{"formula": "CdAl4N4Te", "sg": "R3m", "xc": "PET-OMAD-S (machine-learned potential)", "formation energy per atom [eV/atom]": -1.03}